Calculated properties

r2SCAN+rVV10 gives Cs3Cd2Br3Cl4 (Immm) a CBM effective mass of 0.45 m_e.
r2SCAN+rVV10 gives strontium gallium antimonide (Sr3GaSb3) (Cmce) a CBM effective mass of 0.43 m_e.
SCAN+rVV10 gives AgAlSiTe4 (I-4) a CBM effective mass of 0.44 m_e.
DFT (PBEsol) gives Lu3Cu3SeS5 (P31m) ([1-100], [11-20] shear strain component = +3%) (remark: doubtful) a CBM effective mass of 0.61 m_e.
DFT (PBEsol) predicts that YCO3F (P-62m) has a CBM effective mass of 1.76 m_e.
DFT (LDA) gives ZrSn2S2Se4 (Cm) (remark: doubtful: the gap is so narrow that the bands may be inverted) a CBM effective mass of 0.89 m_e.
r2SCAN+rVV10 predicts that strontium hexafluorophosphate (P-4m2) has a CBM effective mass of 0.65 m_e.
HSE12+SOC predicts that potassium copper hydride (KCuH2) (I-42d) has a CBM effective mass of 0.40 m_e.